Simulation summary

DFT-r2SCAN run on Mg4Sb2O9 (space group P-1) finished: average QTAIM charge of Mg = 1.76 e, average QTAIM charge of Sb = 3.02 e, average QTAIM charge of O = -1.45 e
DFT-r2SCAN run on FeRh8 (space group I4/mmm) finished: average QTAIM charge of Fe = 0.74 e, average QTAIM charge of Rh = -0.09 e
DFT-r2SCAN run on Al9Fe3Si (space group P63/mmc) finished: average QTAIM charge of Fe = -3.23 e, average QTAIM charge of Al = 1.21 e, average QTAIM charge of Si = -1.18 e
r2SCAN+U run on FeTlNa2F6 (space group R3) finished: average QTAIM charge of Na = 0.91 e, average QTAIM charge of Tl = 0.88 e, average QTAIM charge of Fe = 2.12 e, average QTAIM charge of F = -0.80 e
DFT-r2SCAN run on Ba2H3I (space group P-3m1) finished: average QTAIM charge of Ba = 1.45 e, average QTAIM charge of H = -0.71 e, average QTAIM charge of I = -0.77 e
DFT-r2SCAN run on Zr6TaIn5 (space group Cmmm) finished: average QTAIM charge of Zr = 0.91 e, average QTAIM charge of Ta = -0.74 e, average QTAIM charge of In = -0.95 e
DFT-r2SCAN run on BaZn2GaGe (space group I4mm) finished: average QTAIM charge of Ba = 1.22 e, average QTAIM charge of Zn = -0.01 e, average QTAIM charge of Ga = -0.37 e, average QTAIM charge of Ge = -0.83 e
DFT-r2SCAN run on Y2Ni6SiB (space group R-3m) finished: average QTAIM charge of Y = 1.70 e, average QTAIM charge of Ni = -0.48 e, average QTAIM charge of Si = -0.13 e, average QTAIM charge of B = -0.38 e
DFT-r2SCAN run on Pr2Ni2In (space group P4/mbm) finished: average QTAIM charge of Pr = 1.30 e, average QTAIM charge of Ni = -0.97 e, average QTAIM charge of In = -0.67 e
DFT-r2SCAN run on Cs2U2O16Se3 (space group P-421m) finished: average QTAIM charge of Cs = 0.94 e, average QTAIM charge of U = 3.12 e, average QTAIM charge of Se = 2.99 e, average QTAIM charge of O = -1.07 e
DFT-r2SCAN run on Mn3Si2Se6 (space group P-31c) finished: average QTAIM charge of Mn = 1.19 e, average QTAIM charge of Si = 1.66 e, average QTAIM charge of Se = -1.15 e
DFT-r2SCAN run on hauerite (MnS2) finished: average QTAIM charge of Mn = 1.27 e, average QTAIM charge of S = -0.63 e
r2SCAN+rVV10 run on TbRbTe2 (space group R-3m) finished: average QTAIM charge of Rb = 0.78 e, average QTAIM charge of Tb = 1.80 e, average QTAIM charge of Te = -1.29 e
r2SCAN+rVV10 run on Cs4Th2P6S18 (space group P-1) finished: average QTAIM charge of Cs = 0.84 e, average QTAIM charge of Th = 2.39 e, average QTAIM charge of P = 1.38 e, average QTAIM charge of S = -0.91 e
r2SCAN+rVV10 run on Ag2SbS3 (space group Imm2) finished: average QTAIM charge of Ag = 0.45 e, average QTAIM charge of Sb = 1.37 e, average QTAIM charge of S = -0.76 e
DFT-r2SCAN run on Y4Rh3Au (space group P4/mmm) finished: average QTAIM charge of Y = 1.64 e, average QTAIM charge of Rh = -1.66 e, average QTAIM charge of Au = -1.59 e